First-principles data

## Zn$_{2}$Sn$_{3}$O$_{8}$ (C2/m, #12)
GGA-PBEsol results
volume of the unit cell (26 atoms): 323.2 Å³

## NiPtSe$_{2}$ (Pnnm, #58)
MACE-MPA-0 (machine-learned potential) results
remark: doubtful: it relaxed to a cell whose proportions differ from the given one's by over 8%
volume of the unit cell: 145.7 Å³
number of atoms in the cell: 8

## RuSi (Cmcm)
r²SCAN results
volume of the unit cell (Z = 4): 117.6 Å³

## BaCoNiAs$_{2}$ (I$\bar{4}$m2, #119)
GGA-PBEsol results
volume of the unit cell: 190.4 Å³
number of atoms in the cell: 10

## KAuF$_{4}$ (P4/mmm, #123)
LDA results
volume of the unit cell (Z = 1): 108.6 Å³

## Ta$_{2}$Zn$_{2}$C (R$\bar{3}$m, #166)
r²SCAN+SOC results
volume of the unit cell (hexagonal axes, Z = 3): 218.0 Å³

## Y2Sc2InN5 (R3m)
r²SCAN results
volume of the unit cell (hexagonal axes): 387.5 Å³
number of atoms in the cell: 30

## ThSbSe (P4/nmm, #129)
AM05 results
volume of the unit cell (6 atoms): 154.7 Å³

## Cs8O (I4/m)
r²SCAN results
volume of the unit cell (Z = 2): 1834 Å³

## V$_{5}$F$_{12}$ (P3, #143)
r²SCAN+U results
volume of the unit cell: 213.9 Å³
number of atoms in the cell: 17
volume per atom: 12.58 Å³

## Tl6IBr5 (C2/m)
r²SCAN+rVV10 results
volume of the unit cell: 884.4 Å³
number of formula units Z: 2
volume per atom: 36.85 Å³

## Pb2GeBr6 (R-3m)
rVV10 results
volume of the unit cell (hexagonal axes): 905.6 Å³
number of atoms in the cell: 27